Compound; Symmetry; Method; Remark; Result
CaFeGe₂Ru; I4̄m2; r²SCAN; doubtful; unit cell volume (Z = 2) 174.6 Å³
CoO₄P; P3₁21; PBE; -; "unit cell volume 260.7 Å³; number of atoms in the cell 18"
CuGa₂Pd₃; P4/mmm; r²SCAN-L; -; unit cell volume (6 atoms) 85.80 Å³
BiLaLu₂O₆; P3̄m1; PBE; -; "unit cell volume (Z = 1) 161.1 Å³; volume per atom 16.11 Å³"
In₂IrO₆; P312; r²SCAN; -; "unit cell volume 109.6 Å³; number of formula units Z 1"
GeO₈SiZn₄; F4̄3m; r²SCAN; -; unit cell volume (56 atoms) 558.9 Å³
LuZn2Al; Fm-3m; PBE; -; unit cell volume (16 atoms) 285.3 Å³
Al₃AsPSb; Cm; PET-OMAD-S (machine-learned potential); -; "unit cell volume 286.1 Å³; number of atoms in the cell 12"